Simulation summary

| Crystal | Symmetry | Theory | Result |
|---|---|---|---|
| PdPt3B2 | Pm | r2SCAN | electric field gradient (EFG) V_zz at palladium nuclei -5.84 ×10²¹ V/m²; electric field gradient asymmetry η at the palladium nucleus 0.61; magnitude of e²qQ/h at the Pd site 93.2 MHz; position of the highest-frequency peak in the palladium NQR spectrum 26.3 MHz |
| CsZnScF6 | Imma | r2SCAN shifted to the HSE06 gap | zero-frequency electronic refractive index 1.47; electronic dielectric constant 2.17; refractive index n (λ = 589 nm) 1.48; static electronic birefringence 0.020; birefringence Δn at 589 nm 0.021; Abbe number V_d 83 |